| Compound | Space group | Functional | Result |
|---|---|---|---|
| hexagonal NiTe | - | PET-OMat-S (machine-learned potential) | cell volume V 73.66 Å³; number of atoms in the cell 4 |
| V₂MoO₆ | P3̄1m, trigonal | r2SCAN meta-GGA | cell volume V (Z = 1) 90.53 Å³ |
| Rb2Sr(SeO4)2 | R-3m | r2SCAN meta-GGA | unit cell volume (hexagonal axes, Z = 3) 631.8 Å³ |
| Ba₂TaTiO₆ | P4/mmm, tetragonal | DFT (PBEsol) | unit-cell volume 130.9 Å³; number of atoms in the cell 10 |
| Ba₂ZnSbO₆ | Fm3̄m, cubic | r2SCAN meta-GGA | volume of the conventional unit cell 549.5 Å³; number of atoms in the cell 40; volume per atom 13.74 Å³ |
| BaCaPdO₃ | C2/c, monoclinic | vdW-DF-cx | cell volume (24 atoms) 368.8 Å³ |
| Cu₂MnSe₄ | Imma, orthorhombic | r2SCAN meta-GGA | unit cell volume (Z = 4) 553.3 Å³ |
| Nb₂RuB₂ | P4/mnc, tetragonal | r2SCAN meta-GGA | cell volume V 237.2 Å³; number of formula units Z 4 |
| α-OsP4 | P21/c | r2SCAN meta-GGA | conventional cell volume (10 atoms) 155.2 Å³ |
| YAuPd₄ | F4̄3m, cubic | HSE06 hybrid DFT | unit-cell volume (Z = 4) 417.4 Å³ |
| Ba₂V₃O₉ | P2₁, monoclinic | r2SCAN+U | volume of the conventional unit cell 418.3 Å³; number of formula units Z 2 |
| Ta₂O₅ | C2/c, monoclinic | r2SCAN meta-GGA | cell volume V 386.4 Å³; number of formula units Z 4 |
| SbBN₂ | P4̄m2, tetragonal | SCAN | unit-cell volume (Z = 1) 41.52 Å³; volume per atom 10.38 Å³ |
| Ca₃NF₃ | Pm3̄m, cubic | r2SCAN+D3(BJ) | cell volume V (7 atoms) 108.5 Å³ |
| InMo₄O₆ | P4/mbm, tetragonal | HSE06 hybrid DFT | unit cell volume (22 atoms) 266.2 Å³ |
| RhPtAlSi | P2₁, monoclinic | r2SCAN meta-GGA | volume of the conventional unit cell 109.4 Å³; number of atoms in the cell 8 |
| NiPdAl₂ | P4/mmm, tetragonal | r2SCAN meta-GGA | unit cell volume (Z = 1) 52.28 Å³ |
| CuPd₅Cd₂ | I4/mmm, tetragonal | r2SCAN meta-GGA | cell volume 250.3 Å³; number of atoms in the cell 16; volume per atom 15.64 Å³ |
| Pb3CdSn2S6 | Cmmm | DFT (PBEsol) | volume of the conventional unit cell 576.5 Å³; number of atoms in the cell 24; volume per atom 24.02 Å³ |
| SrPbHf₂S₆ | Imm2, orthorhombic | DFT (PBEsol) | volume of the unit cell (Z = 2) 458.4 Å³ |
| Mg₃SiO | Pm3̄m, cubic | vdW-DF2 | unit-cell volume (5 atoms) 76.40 Å³ |
| Zr₂Ni₉Ga | P4/mmm, tetragonal | r2SCAN meta-GGA | volume of the unit cell 146.6 Å³; number of atoms in the cell 12 |
| Cs₂Cu₂HfSe₄ | C2, monoclinic | r2SCAN meta-GGA | unit cell volume (Z = 4) 1043 Å³ |
| NiCu3 | C2/m | PET-OMat-S (machine-learned potential) | unit-cell volume (Z = 2) 91.75 Å³ |